{"formula": "Ca3Zn4Si2", "sg": "C2/m", "xc": "r2SCAN", "dNN(Zn–Si) [Å]": 2.44, "dNN(Ca–Si) [Å]": 3.12, "dNN(Ca–Zn) [Å]": 3.14}
{"formula": "tetragonal intermetallic BaSr2LaRh", "sg": "P4/mmm", "xc": "r2SCAN", "dNN(La–Rh) [Å]": 2.73, "dNN(Sr–Rh) [Å]": 3.13, "dNN(Ba–Sr) [Å]": 4.15}
{"formula": "K2NaCu2Br6", "sg": "C2/m", "xc": "r2SCAN+U+rVV10", "dNN(Cu–Br) [Å]": 2.32, "dNN(Na–Br) [Å]": 2.89, "dNN(K–Br) [Å]": 3.24}
{"formula": "trigonal V2(OH)2BrCl", "sg": "P3m1", "xc": "r2SCAN+U+rVV10", "dNN(O–H) [Å]": 0.97, "dNN(V–O) [Å]": 2.18, "dNN(V–Cl) [Å]": 2.51, "dNN(V–Br) [Å]": 2.63}
{"formula": "La4Mg", "sg": "I4/mmm", "xc": "r2SCAN", "dNN(La–Mg) [Å]": 3.46, "distance between nearest lanthanum atoms [Å]": 3.76}
{"formula": "Hf2TiNi3PdAs4", "sg": "Pm", "xc": "r2SCAN", "dNN(Ni–As) [Å]": 2.38, "dNN(Pd–As) [Å]": 2.47, "dNN(Ti–As) [Å]": 2.49, "dNN(Hf–As) [Å]": 2.69}
{"formula": "Mg3WN3", "sg": "Cmcm", "xc": "r2SCAN", "dNN(W–N) [Å]": 1.95, "dNN(Mg–N) [Å]": 2.11}
{"formula": "monoclinic rubidium lithium calcium iodide (RbLiCaI4)", "sg": "P21/m", "xc": "r2SCAN+rVV10", "dNN(Li–I) [Å]": 2.64, "dNN(Ca–I) [Å]": 3.08, "dNN(Rb–I) [Å]": 3.48}
{"formula": "monoclinic PZT 50/50", "sg": "Cc", "xc": "r2SCAN", "dNN(Ti–O) [Å]": 1.81, "dNN(Zr–O) [Å]": 2.01, "dNN(Pb–O) [Å]": 2.38}
{"formula": "orthorhombic cadmium nickel platinum oxide (CdNiPt2O6)", "sg": "Cmmm", "xc": "r2SCAN+U", "dNN(Ni–O) [Å]": 1.88, "dNN(Pt–O) [Å]": 1.99, "dNN(Cd–O) [Å]": 2.24}
{"formula": "tetragonal Ba2Cr2OSe2F2", "sg": "I4/mmm", "xc": "r2SCAN", "dNN(Cr–O) [Å]": 2.09, "dNN(Ba–F) [Å]": 2.62, "dNN(Cr–Se) [Å]": 2.76}
{"formula": "Ca3Ga2Ge3O12", "sg": "Ia-3d", "xc": "r2SCAN", "dNN(Ge–O) [Å]": 1.77, "dNN(Ga–O) [Å]": 1.99, "dNN(Ca–O) [Å]": 2.37}